DFT results

Mg₇ZnSi₄ in P4̄3m; HSE06; unit cell volume: 248.1 Å³; number of formula units Z: 1
ScNiAl₂ in Cmcm; N12; unit cell volume (Z = 4): 248.9 Å³; volume per atom: 15.56 Å³
Sr₃TaVO₈ in R3m; TM; unit cell volume (hexagonal axes, Z = 3): 579.1 Å³
BaCaSn in Pnma; PET-MAD-S 1.6 (machine-learned potential); unit cell volume (12 atoms): 455.7 Å³; volume per atom: 37.97 Å³
Zr₄InSnN₂ in P6̄m2; PET-OMat-S (machine-learned potential); unit cell volume: 140.5 Å³; number of formula units Z: 1
VAgZn6 in P4/mmm; PBEsol; unit cell volume (8 atoms): 112.0 Å³; volume per atom: 14.00 Å³
RbRaF₆ in P3̄; r2SCAN+SOC; unit cell volume (Z = 3): 404.5 Å³
C7H13Cl2N in P212121; rVV10; unit cell volume (Z = 4): 840.0 Å³
LiAgBr₂ in Pmc2₁; r2SCAN+rVV10; unit cell volume: 214.6 Å³; number of atoms in the cell: 8; volume per atom: 26.82 Å³
FeNiTlS₂ in I4̄m2; PBEsol (remark: not the ground state); unit cell volume: 173.5 Å³; number of formula units Z: 2; volume per atom: 17.35 Å³
ZrTa₂O₇ in I4̄m2; r2SCAN; unit cell volume: 279.4 Å³; number of atoms in the cell: 20
B20 RuGe; LDA; unit cell volume (8 atoms): 110.4 Å³
CoNi₂Mn in R3̄m; PET-OMat-S (machine-learned potential); unit cell volume (hexagonal axes): 129.9 Å³; number of formula units Z: 3; volume per atom: 10.83 Å³
MnCr₄VS₈ in C2/m; r2SCAN; unit cell volume (28 atoms): 479.9 Å³
In₄N₃Sb in Pmm2; HSE12s; unit cell volume (Z = 1): 150.1 Å³; volume per atom: 18.76 Å³
Ba2IrO3 in Immm; vdW-DF-cx; unit cell volume: 204.9 Å³; number of formula units Z: 2; volume per atom: 17.07 Å³
Zr₃VGa₂C₂ in P3̄m1; PET-OMat-S (machine-learned potential); unit cell volume (16 atoms): 253.5 Å³
BaTiO₃ in P3m1; PBEsol+U; unit cell volume (5 atoms): 68.37 Å³
Sc₂WAlC₂ in P6₃/mmc; r2SCAN; unit cell volume: 171.5 Å³; number of atoms in the cell: 12
InAl₄P₄Sb in R3m; r2SCAN-L; unit cell volume (hexagonal axes): 690.2 Å³; number of formula units Z: 3; volume per atom: 23.01 Å³
Ba₂GaBiO₆ in Fm3̄m; MACE-MPA-0+D3(BJ) (machine-learned potential); unit cell volume (Z = 4): 572.4 Å³
beta-LiPb in Pm3̄m; r2SCAN; unit cell volume: 44.38 Å³; number of atoms in the cell: 2; volume per atom: 22.19 Å³
KTbIn₂Cl₆ in R3; r2SCAN+rVV10; unit cell volume (hexagonal axes): 922.5 Å³; number of formula units Z: 3; volume per atom: 30.75 Å³
Ga₄PAs₃ in Pmm2; GFN1-xTB (tight binding); unit cell volume: 188.9 Å³; number of formula units Z: 1
CaMgPd in Pnma; r2SCAN+rVV10; unit cell volume: 264.8 Å³; number of formula units Z: 4; volume per atom: 22.07 Å³
FeP in P63/mmc; PBEsol; unit cell volume (Z = 2): 46.15 Å³; volume per atom: 11.54 Å³
Ca3LaO4 in R-3m; r2SCAN; unit cell volume (hexagonal axes): 350.6 Å³; number of atoms in the cell: 24
PbZn₂PSb in P4mm; r2SCAN; unit cell volume (Z = 1): 127.3 Å³
CsAu₂Te in R3̄m; r2SCAN+rVV10; unit cell volume (hexagonal axes, Z = 6): 864.5 Å³
NdSc₃O₈ in Cm; GAM; unit cell volume: 289.9 Å³; number of atoms in the cell: 24
HgAl₃ in P6̄m2; PET-MAD-S 1.6 (machine-learned potential); unit cell volume: 71.22 Å³; number of formula units Z: 1
ordered Hf₀.₅Ti₀.₅O₂ in I4₁/amd; PBEsol; unit cell volume: 287.3 Å³; number of atoms in the cell: 24